Formula & Symmetry & Theory & Result \\
\hline
Zn2TeS & P-4m2 & Stillinger-Weber (force field) & unit-cell volume 96.92 Å³; number of formula units Z 1 \\
cubic LaSb & F-43m, #216 & DFT-PBE & volume of the conventional unit cell (8 atoms) 386.2 Å³ \\
orthorhombic C24H8 & Cmc21, #36 & r²SCAN+rVV10 & conventional cell volume 1582 Å³; number of atoms in the cell 128 \\
cubic AlLiCs2H6 & Fm-3m, #225 & DFT-PBE & unit cell volume 614.8 Å³; number of formula units Z 4 \\
monoclinic PdTlRbF3Br & Pm, #6 & DFT-PBEsol & unit cell volume (7 atoms) 155.4 Å³ \\
triclinic CsFrBr2Cl2 & P-1, #2 & DFT (r2SCAN) & conventional cell volume (12 atoms) 516.5 Å³ \\
bcc Au & - & hybrid DFT (HSE06) & cell volume V 35.30 Å³; number of atoms in the cell 2; volume per atom 17.65 Å³ \\
monoclinic Nb32CrBa3O56 & Pm, #6 & DFT (r2SCAN) & unit cell volume 1151 Å³; number of formula units Z 1 \\